Computed values

Ca3BiN (P63/mmc), at 600 K by r2SCAN+rVV10 → cubic forces at classical thermal displacements percent of harmonic 21, four phonon percent of heat carrying phonons scattering 18, tunnelling percent of conductivity 9
trigonal BiCoTeO6 (#163), temp. 300 K by r2SCAN+U → cubic forces at classical thermal displacements percent of harmonic 13, four phonon percent of heat carrying phonons scattering 7, tunnelling percent of conductivity 4